1. PuSrBr6 in R-3: r2SCAN+U number of 6d electrons per plutonium atom in filled states 2.3, number of 5f electrons per plutonium atom in filled states 4.9, centre of gravity of the occupied Pu 5f states with respect to the top of the valence band -1.79 eV, number of 4p electrons per bromine atom in filled states 5.4, centre of gravity of the occupied Br 4p states with respect to the top of the valence band -1.21 eV